r2SCAN gives CuCoPdS4 (space group Imma) a hull distance of 0.0 meV/atom, an E_coh per atom of 3.95 eV atom⁻¹, a DOS(E_F) of 0.04 per eV per atom, a bare linear specific-heat coefficient γ_b of 0.70 mJ/(mol K²) and a ρ of 5.21 g/cm³.
r2SCAN gives V12RhGe3 (space group Pmmm) a hull distance of 5 meV/atom, an E_coh per atom of 4.95 eV atom⁻¹, a DOS(E_F) of 0.99 per eV per atom, a bare linear specific-heat coefficient γ_b of 37.4 mJ/(mol K²) and a ρ of 7.29 g/cm³.
r2SCAN+rVV10 predicts that Ag2GaCl6 (space group C2/c) has a hull distance of 0.0 meV/atom, an E_coh per atom of 2.90 eV atom⁻¹, a DOS(E_F) of 0.35 per eV per atom, a bare linear specific-heat coefficient γ_b of 7.47 mJ/(mol K²) and a ρ of 3.86 g/cm³.
r2SCAN gives Cu4Ag2Au5 (space group C2/m) a hull distance of 54 meV/atom, an E_coh per atom of 3.50 eV atom⁻¹, a DOS(E_F) of 0.26 per eV per atom, a bare linear specific-heat coefficient γ_b of 6.7 mJ/(mol K²), a ρ of 14.28 g/cm³ and a heat of formation with spin-orbit effects included of -0.015 eV atom⁻¹.
r2SCAN gives SrUN2 (space group R-3m) a hull distance of 14 meV/atom, an E_coh per atom of 5.61 eV atom⁻¹, a DOS(E_F) of 0.54 per eV per atom, a bare linear specific-heat coefficient γ_b of 5.12 mJ/(mol K²), a ρ of 8.84 g/cm³ and a heat of formation with spin-orbit effects included of -1.434 eV atom⁻¹.
r2SCAN gives HfZrSnC (space group P-6m2) a hull distance of 8 meV/atom, an E_coh per atom of 6.59 eV atom⁻¹, a DOS(E_F) of 0.39 per eV per atom, a bare linear specific-heat coefficient γ_b of 3.64 mJ/(mol K²), a ρ of 9.39 g/cm³ and a heat of formation with spin-orbit effects included of -0.858 eV atom⁻¹.
r2SCAN predicts that ZnSc3N2 (space group P63/mmc) has a hull distance of 97 meV/atom, an E_coh per atom of 5.35 eV atom⁻¹, a DOS(E_F) of 0.50 per eV per atom, a bare linear specific-heat coefficient γ_b of 7.08 mJ/(mol K²) and a ρ of 4.42 g/cm³.
r2SCAN predicts that Zr4Rh (space group Cc) has a hull distance of 93 meV/atom, an E_coh per atom of 5.90 eV atom⁻¹, a DOS(E_F) of 0.91 per eV per atom, a bare linear specific-heat coefficient γ_b of 10.70 mJ/(mol K²) and a ρ of 7.39 g/cm³.
r2SCAN gives Hf3Rh2Sn3 (space group P-62m) a hull distance of 63 meV/atom, an E_coh per atom of 5.58 eV atom⁻¹, a DOS(E_F) of 0.47 per eV per atom, a bare linear specific-heat coefficient γ_b of 8.88 mJ/(mol K²), a ρ of 11.53 g/cm³ and a heat of formation with spin-orbit effects included of -0.615 eV atom⁻¹.
r2SCAN predicts that NdNi5Sn (space group P63/mmc) has a hull distance of 6 meV/atom, a DOS(E_F) of 0.67 per eV per atom, a bare linear specific-heat coefficient γ_b of 10.99 mJ/(mol K²), a ρ of 9.12 g/cm³, a total magnetic moment without the 4f contribution of 0.00 μB per formula unit and a heat of formation with spin-orbit effects included of -0.293 eV atom⁻¹.
r2SCAN gives TiIr3Ga2 (space group P4/mmm) a hull distance of 82 meV/atom, an E_coh per atom of 5.95 eV atom⁻¹, a DOS(E_F) of 0.30 per eV per atom, a bare linear specific-heat coefficient γ_b of 4.20 mJ/(mol K²), a ρ of 14.9 g/cm³ and a heat of formation with spin-orbit effects included of -0.634 eV atom⁻¹.
r2SCAN gives MnPd3Cu4 (space group Immm) a hull distance of 16 meV/atom, an E_coh per atom of 4.11 eV atom⁻¹, a DOS(E_F) of 0.27 per eV per atom, a bare linear specific-heat coefficient γ_b of 5.20 mJ/(mol K²) and a ρ of 9.87 g/cm³.
r2SCAN predicts that CaPtGa6 (space group P4/mmm) has a hull distance of 0.0 meV/atom, an E_coh per atom of 3.62 eV atom⁻¹, a DOS(E_F) of 0.27 per eV per atom, a bare linear specific-heat coefficient γ_b of 5.04 mJ/(mol K²), a ρ of 7.22 g/cm³ and a heat of formation with spin-orbit effects included of -0.512 eV atom⁻¹.
r2SCAN predicts that Rh2FeIn (space group P4/mmm) has a hull distance of 50 meV/atom, an E_coh per atom of 4.81 eV atom⁻¹, a DOS(E_F) of 0.35 per eV per atom, a bare linear specific-heat coefficient γ_b of 3.32 mJ/(mol K²) and a ρ of 10.49 g/cm³.
r2SCAN gives LuPdGa (space group Pnma) a hull distance of 0.0 meV/atom, an E_coh per atom of 4.67 eV atom⁻¹, a DOS(E_F) of 0.50 per eV per atom, a bare linear specific-heat coefficient γ_b of 3.51 mJ/(mol K²) and a ρ of 10.44 g/cm³.
r2SCAN gives Hf6Fe5Ir (space group Cmmm) a hull distance of 54 meV/atom, an E_coh per atom of 6.03 eV atom⁻¹, a DOS(E_F) of 0.34 per eV per atom, a bare linear specific-heat coefficient γ_b of 9.6 mJ/(mol K²), a ρ of 13.45 g/cm³ and a heat of formation with spin-orbit effects included of -0.321 eV atom⁻¹.
r2SCAN predicts that Mo2CrPd8 (space group C2/m) has a hull distance of 26 meV/atom, an E_coh per atom of 4.41 eV atom⁻¹, a DOS(E_F) of 0.77 per eV per atom, a bare linear specific-heat coefficient γ_b of 20.0 mJ/(mol K²) and a ρ of 11.1 g/cm³.
r2SCAN+rVV10 gives EuGdSe2 (space group R-3m) a hull distance of 1 meV/atom, an E_coh per atom of 5.23 eV atom⁻¹, a DOS(E_F) of 0.42 per eV per atom, a bare linear specific-heat coefficient γ_b of 3.92 mJ/(mol K²) and a ρ of 7.51 g/cm³.
r2SCAN gives WPt6In (space group P4/mmm) a hull distance of 31 meV/atom, an E_coh per atom of 5.90 eV atom⁻¹, a DOS(E_F) of 0.49 per eV per atom, a bare linear specific-heat coefficient γ_b of 9.20 mJ/(mol K²), a ρ of 19.34 g/cm³ and a heat of formation with spin-orbit effects included of -0.316 eV atom⁻¹.
r2SCAN+rVV10 gives La5Al2Se2 (space group Cmce) a hull distance of 83 meV/atom, an E_coh per atom of 4.92 eV atom⁻¹, a DOS(E_F) of 0.92 per eV per atom, a bare linear specific-heat coefficient γ_b of 19.53 mJ/(mol K²) and a ρ of 5.78 g/cm³.
r2SCAN predicts that Ti2RhCu (space group I4/mmm) has a hull distance of 72 meV/atom, an E_coh per atom of 5.11 eV atom⁻¹, a DOS(E_F) of 0.86 per eV per atom, a bare linear specific-heat coefficient γ_b of 8.08 mJ/(mol K²) and a ρ of 7.49 g/cm³.
r2SCAN predicts that Pd3PtZn (space group C2/c) has a hull distance of 21 meV/atom, an E_coh per atom of 4.18 eV atom⁻¹, a DOS(E_F) of 1.15 per eV per atom, a bare linear specific-heat coefficient γ_b of 13.55 mJ/(mol K²), a ρ of 13.12 g/cm³ and a heat of formation with spin-orbit effects included of -0.284 eV atom⁻¹.
r2SCAN predicts that Sc2Mg3Al3 (space group P-6m2) has a hull distance of 105 meV/atom, an E_coh per atom of 3.21 eV atom⁻¹, a DOS(E_F) of 0.57 per eV per atom, a bare linear specific-heat coefficient γ_b of 10.72 mJ/(mol K²) and a ρ of 2.60 g/cm³.
r2SCAN predicts that SrPtGa3 (space group I4mm) has a hull distance of 22 meV/atom, an E_coh per atom of 3.94 eV atom⁻¹, a DOS(E_F) of 0.39 per eV per atom, a bare linear specific-heat coefficient γ_b of 4.65 mJ/(mol K²), a ρ of 7.99 g/cm³ and a heat of formation with spin-orbit effects included of -0.728 eV atom⁻¹.